First-principles data

Task: estimate the r2SCAN result for triclinic barium yttrium bismuth oxide (Ba₄Y₃BiO₁₀) (space group #1).
Answer: Debye temperature derived from elastic moduli 230.8 K

Q: What does r2SCAN give for orthorhombic yttrium magnesium platinum silicide (YMgPt₄Si₂) (space group #38)?
A: The enthalpy of formation is -0.99 eV atom⁻¹.